Computed values

crystal, space group, case, method, remark, result, experimental value
tetragonal CuMnWO₆, P4₂nm, -, HSE06, -, sizes of the largest moments within atomic spheres (Mn) 2.65 μB; sizes of the largest moments within atomic spheres (Cu) 0.79 μB, -
tetragonal YZrZn₂, P4/mmm, -, r2SCAN, -, phonon-limited resistivity at 300 K 58.4 μΩ cm, -
antiperovskite Y₃AlC, -, -, SevenNet-l3i5 (machine-learned potential), -, volume 23.4 Å³/atom, -
tetragonal YAu₂Ge₂, I4/mmm, -, r2SCAN, -, formation energy -0.49 eV/atom, -
"glassy tantalum yttrium titanium oxide (Y/(Ta+Y+Ti) = 0.35, Ti/(Ta+Y+Ti) = 0.06)", -, -, r2SCAN+rVV10, a learned potential made the glass, harmonic heat capacity (100 K) 0.143 J/(g K); harmonic heat capacity (150 K) 0.212 J/(g K); harmonic heat capacity (200 K) 0.265 J/(g K); harmonic heat capacity (250 K) 0.305 J/(g K); harmonic heat capacity (300 K) 0.335 J/(g K); harmonic heat capacity (400 K) 0.373 J/(g K), -
rhombohedral CaCdHf₂O₆, R3̄, -, r2SCAN, -, formation energy -3.19 eV/atom, -
distorted infinite-layer CaFeO₂, -, -, r2SCAN, -, largest atomic moment 3.23 μB; magnetisation 0.00 T; lead of parallel spins over the best other order -102 meV per magnetic atom, -
orthorhombic Ta₃Nb₃Ru₂, Immm, -, r2SCAN, -, unscreened plasma energy of free electrons 5.37 eV; least unscreened plasma energy over polarisations 4.32 eV; lowest plasmon 22.02 eV; plasmonic quality −ε1/ε2 at 633 nm 0.09; sunlight absorbed by an opaque piece 36 %; daylight through a 10 nm film 18 %, -
tetragonal La₈Bi₅Te, I4̄, -, r2SCAN+rVV10, -, net magnetic moment 0.26 μB/atom, -
tetragonal NiAuGa₄, P4/mmm, -, r2SCAN, -, elastic constant (C11) 152 GPa; elastic constant (C12) 72.2 GPa; elastic constant (C13) 93.5 GPa; elastic constant (C33) 146 GPa; elastic constant (C44) 46.3 GPa; elastic constant (C66) 33.9 GPa, -
"glassy SiAlON (27.4 at.% Si, 12.9 at.% Al, 30.4 at.% O and 29.2 at.% N)", -, -, r2SCAN, a learned potential made the glass, static dielectric constant 7.872, -
orthorhombic Fr₃KF₄, Cmmm, -, r2SCAN, -, nearest neighbours (K–F) 2.79 Å; nearest neighbours (Fr–F) 2.99 Å, -
monoclinic VMoO₅, Cm, -, r2SCAN+U, -, mean phonon frequency (V) 317 cm-1; mean phonon frequency (Mo) 272 cm-1; mean phonon frequency (O) 449 cm-1, -
monoclinic Cu₂ZnGeTe₃S, Cm, point defect N(S), r2SCAN+rVV10 with HSE06 band edges, -, transition level above valence band (0/-1) 0.05 eV; transition level below conduction band (0/-1) 0.44 eV, -
trigonal ScGaTe₂Se, P3̄, -, r2SCAN+rVV10, -, calculated band gap 0.53 eV, -
rhombohedral CuInAl₄S₈, R3m, -, r2SCAN, signs depend on the cell's orientation, electrons' part of the Pockels coefficient (r22) 0.75 pm/V; electrons' part of the Pockels coefficient (r51) -0.51 pm/V; electrons' part of the Pockels coefficient (r33) 0.52 pm/V; electrons' part of the Pockels coefficient (r13) -0.52 pm/V, -
rhombohedral Zn₂TeSe, R3m, point defect P(Se), a hydrogen-like model (on r2SCAN+rVV10's band mass), a hydrogen-like estimate, "defect's acceptor level, above the valence-band top 0.06 eV; defect's deepest level, from the nearer band edge 0.06 eV", -
monoclinic CsBa₂SnS₄Cl, P2₁/c, -, r2SCAN+rVV10, -, energy above hull 0.0 meV/atom; cohesive energy 4.35 eV/atom; density 4.15 g/cm³; formation energy with spin-orbit coupling -1.865 eV/atom, "CsBa2SnS4Cl (α, monoclinic): density = 4.182 g/cm³ (calculated from X-ray cell)"
Cs3K2AuBi2, R-3m, -, r2SCAN+rVV10, -, "electrons per atom (filled shells, Cs 5p) 6.0; band centre from the valence band top (filled shells, Cs 5p) -9.97 eV; electrons per atom (filled shells, K 3p) 6.0; band centre from the valence band top (filled shells, K 3p) -15.06 eV; electrons per atom (filled shells, Au 5d) 9.8; band centre from the valence band top (filled shells, Au 5d) -3.67 eV", -
Ba2CuN2, I4/mmm, -, r2SCAN, -, formation energy -0.47 eV/atom, -
orthorhombic Al₅Sb₃Te₃, Pmm2, free carriers (electrons), r2SCAN + spin-orbit coupling, -, Seebeck coefficient at 300 K (doping 1e+18 per cm³) -498 μV/K; Seebeck coefficient at 300 K (doping 1e+19 per cm³) -311 μV/K; Seebeck coefficient at 300 K (doping 1e+20 per cm³) -152 μV/K; Seebeck coefficient at 300 K (doping 1e+21 per cm³) -52 μV/K, -
tetragonal MgZn₄STe₄, I4̄m2, -, PBEsol, -, elastic constant C13 41.99 GPa; elastic constant C33 69.88 GPa; elastic constant C44 27.28 GPa; Poisson's ratio (Hill average) 0.318; longitudinal speed of sound in a polycrystal 3.969 km/s; transverse speed of sound in a polycrystal 2.052 km/s, -
cubic Y₂O₃(110) covered by tetragonal CrO₂(100), -, -, r2SCAN+rVV10, -, shortest distance across 1.77 Å; interface dipole 2.58 eV, -
tetragonal NaIrIn₅, P4/mmm, -, r2SCAN, -, interband ε2 (0.5 eV) 48; interband ε2 (0.75 eV) 32; interband ε2 (1 eV) 42; interband ε2 (1.25 eV) 37; interband ε2 (1.5 eV) 33; interband ε2 (2 eV) 24, -